Q: What does DFT (r2SCAN) give for Cs₂Sn₂S₃ (space group I4̄, tetragonal)?
A: The unit cell volume (Z = 4) is 1100 Å³.